Simulation summary

compound & space group & case & experimental value & functional & remark & result \\
\hline
rhombohedral Li$_{2}$PdH$_{3}$ & R$\bar{3}$m & - & - & r²SCAN & - & calculated density 3.98 g/cc; decomposition energy (negative if stable) 81 meV atom⁻¹; cohesive energy (E$_{coh}$) 2.71 eV/atom; density of states at the Fermi level 0.06 per eV per atom \\
monoclinic LiNiFeO$_{3}$ & Pm & - & - & r2SCAN+U & - & ferromagnetic stabilization energy relative to the lowest competing magnetic order -96 meV per magnetic atom \\
NiSi & P63/mmc & - & NiSi (Pnma): formation enthalpy -85.772 kJ/mol & GGA-PBE & - & E$_{form}$ -0.41 eV/atom \\
orthorhombic ThSbTe & Immm & - & - & r²SCAN & - & hyperbolic bandwidth 0.00 eV; CIELAB chroma 9; CIE L* 68; CIELAB a* -6; b* -7; solar absorption efficiency of a flat surface 57 % \\
tetragonal HfTiCN & P4/mmm & - & - & r²SCAN & without LO-TO splitting & highest phonon wavenumber at q = 0 (without LO–TO splitting) 638 cm⁻¹ \\
tetragonal KCo$_{2}$S$_{2}$ & I4/mmm & double counting: fixed, kelvin: 600 & - & PBEsol+DMFT at 600 K with a fixed double counting & - & magnetic-ion share of the DMFT DOS at the gap edge where that share is smaller (0 if gapless or if a wide band sets the gap) 0.0 % \\
hexagonal VCrRh$_{6}$ & P6$_{3}$/mmc & - & - & r²SCAN & - & magnetic moment 0.00 Bohr magnetons per atom \\
monoclinic YC$_{7}$I$_{2}$ & C2/m & - & - & r2SCAN+rVV10 & - & mean atomic volume 17.2 A^3/atom \\
Y2SiBr2 & P-3m1 & - & - & r2SCAN+rVV10 & - & mean atomic volume 28.6 A^3/atom \\
ScCuSi & P4/nmm & - & - & r²SCAN & - & maximum zone-center phonon frequency without the nonanalytic correction 350 cm⁻¹; frequency of the lowest-lying optical mode 151 cm⁻¹; root mean square phonon frequency ω$_{rms}$ 230 cm⁻¹ \\
cubic perovskite KMnF3 & Pm-3m & - & - & GGA-PBE & - & E$_{form}$ -2.56 eV/atom \\
orthorhombic CuI & Cmcm & - & CuI (marshite, F-43m): formation enthalpy -67.8 kJ/mol (298 K) & r²SCAN & - & E$_{form}$ -0.03 eV/atom \\
C & Fd-3m & at 16 GPa & C (diamond, Fd-3m) at ambient pressure: thermal conductivity 19.5 W/(cm K), or 1950 W/(m K) (polycrystal, 298 K, CVD, 0.5 mm thick, 30 um grains, steady-state heat flow) & PET-OMat-S (machine-learned potential) & - & κ$_{l}$,avg (300 K) 2583 W m-1 K-1; κ$_{l}$,avg (300 K, no isotope scattering) 3578 W m-1 K-1 \\
tetragonal NbHfCN & P4/mmm & - & - & PET-OMat-S (machine-learned potential) & - & mean atomic volume 11.6 A^3/atom \\
tetragonal EuSbS$_{2}$F & P4/nmm & - & - & r2SCAN+rVV10 & - & mean atomic volume 20.8 A^3/atom \\
tetragonal Ba$_{5}$Nb$_{8}$O$_{18}$ & P4/mmm & - & - & r2SCAN, from the optical spectrum & - & ω$_{p}$,intra 3.39 eV \\
tetragonal Al$_{2}$MoO$_{6}$ & P4$_{2}$/mnm & - & - & r²SCAN & - & magnetic moment 0.00 Bohr magnetons per atom \\
CsFe(SO4)2 & P-3 & - & - & r²SCAN & - & magnetic moment 0.00 Bohr magnetons per atom \\
monoclinic SnSi$_{2}$O$_{6}$ & C2 & biaxially strained by +0.75% in the (001) plane & - & HSE06@PBE & - & calculated E$_{g}$^dir 5.437 eV \\
tetragonal K$_{2}$Zn$_{6}$O$_{7}$ & P4$_{2}$/mnm & - & - & r²SCAN & - & calculated density 4.98 g/cc; decomposition energy (negative if stable) 5 meV atom⁻¹; cohesive energy (E$_{coh}$) 3.63 eV/atom \\
Ta2WNbMo2C3N3 & Cm & - & - & r2SCAN+rVV10 & - & density of states N(E) averaged over approximately E$_{F}$ ± 0.4 eV 0.245 states/eV per atom \\
ScNi2Pb & Fm-3m & - & - & PET-OMAD, quasi-harmonic to first order (on a structure that the potential relaxed and DFT didn't) & - & mean linear thermal expansivity at room temperature calculated with a machine-learned force field (MLFF) 18.3 10⁻⁶/K; Grüneisen γ (300 K, ML potential) 2.59; axial thermal expansivity along a at room temperature using a machine-learned force field 18.3 10⁻⁶/K; linear thermal expansion coefficient along the b axis at room temperature from a machine-learned potential 18.3 10⁻⁶/K; α$_{c}$ (300 K, MLIP) 18.3 10⁻⁶/K \\
cubic KHF$_{2}$ & Pa$\bar{3}$ & - & - & HSE & - & calculated smallest direct band-gap energy E$_{g}$,dir 9.17 eV \\
cubic Ba$_{2}$AlNbO$_{6}$ & Fm$\bar{3}$m & - & - & r²SCAN & - & calculated density 6.42 g/cc; decomposition energy (negative if stable) 11 meV atom⁻¹; cohesive energy (E$_{coh}$) 6.33 eV/atom \\